PBEsol run on Mo2TaW [Cmmm, #65] finished: unit cell volume (8 atoms) = 127.4 Å³
PBEsol run on HfSi4C3Ge2 [I-4m2] finished: unit cell volume = 298.3 Å³, number of formula units Z = 2
BLYP run on B12Ga3IK3S12Sm [P6_322, #182] finished: unit cell volume (64 atoms) = 1448 Å³
PET-OMat-S (machine-learned potential) run on HfZrMo2N4 [R3m] finished: unit cell volume (hexagonal axes, 24 atoms) = 264.9 Å³
r2SCAN run on MnFeAl [P4/nmm] finished: unit cell volume (Z = 2) = 80.34 Å³
PET-OMAD-S (machine-learned potential) run on N5Ti3V2 [R-3m, #166] finished: unit cell volume (hexagonal axes, 30 atoms) = 268.3 Å³
PBE run on AlSbO4 [P63mc] finished: unit cell volume = 289.1 Å³, number of formula units Z = 2
r2SCAN run on AsCuHfSi [P4/nmm, #129] finished: unit cell volume (8 atoms) = 127.0 Å³, volume per atom = 15.87 Å³
r2SCAN run on ZrCu6Si2 [P4/mmm] finished: unit cell volume = 117.5 Å³, number of atoms in the cell = 9
HSE06 run on CaCu3O12Si4 [Im-3, #204] finished: unit cell volume = 332.5 Å³, number of atoms in the cell = 40
MACE-MPA-0 (machine-learned potential) run on Ta4NbWC3 [P3m1] finished: unit cell volume (Z = 1) = 122.8 Å³
r2SCAN run on CoFe6Ni [R-3m, #166] finished: unit cell volume (hexagonal axes) = 276.0 Å³, number of atoms in the cell = 24, volume per atom = 11.50 Å³
BEEF-vdW run on monoclinic ZrO2 [P21/c] finished: unit cell volume = 145.4 Å³, number of atoms in the cell = 12
r2SCAN+rVV10 run on S3SnTi [Pnma, #62] finished: unit cell volume = 429.4 Å³, number of formula units Z = 4
PBEsol run on Al2N3Y [P-3m1, #164] finished: unit cell volume = 61.65 Å³, number of atoms in the cell = 6, volume per atom = 10.27 Å³
PET-MAD-S 1.6 (machine-learned potential) run on RbKPtC2 [P3m1] finished: unit cell volume (5 atoms) = 123.7 Å³